DFT results

- C6 Y1 (Pm3̄m): DFT-PBE conventional cell volume (7 atoms) 65.43 Å³, volume per atom 9.348 Å³
- Al2 B2 N3 P1 (P3m1): PET-OMat-S (machine-learned potential) conventional cell volume (Z = 1) 79.63 Å³